According to r2SCAN, the Ca 2p core level of tetragonal CaPd2P2 (No. 139) (reference: calcium, in space group 225) has a binding energy from the Fermi level of 345.52 eV, a binding energy shift of -0.68 eV, an initial state part of the shift of -1.25 eV and a screening part of the shift of 0.57 eV.